Computed values

[r²SCAN+rVV10] Pt2Si(112) [I4/mmm]/MoS2(0001) [R3m]: shortest distance across = 2.44 Å, interface dipole = 0.424 eV
[r²SCAN+U] NaCeCl4 [P-1]: electrons per atom (filled shells, Ce 5d) = 1.5, electrons per atom (filled shells, Ce 4f) = 1.2, band centre from the valence band top (filled shells, Ce 4f) = -0.23 eV, electrons per atom (filled shells, Cl 3p) = 5.5, band centre from the valence band top (filled shells, Cl 3p) = -2.91 eV
[r²SCAN] Li2Ni12P7 [P-6]: unscreened plasma energy of free electrons = 2.76 eV, least unscreened plasma energy over polarisations = 2.31 eV, lowest plasmon = 20.23 eV, plasmonic quality −ε1/ε2 at 633 nm = 0.12, sunlight absorbed by an opaque piece = 42 %, daylight through a 10 nm film = 28 %
[r²SCAN+rVV10] K3PaGe2Se6 [C2/m]: energy above hull = 31 meV/atom, cohesive energy = 3.97 eV/atom, density = 4.80 g/cm³, formation energy with spin-orbit coupling = -1.143 eV/atom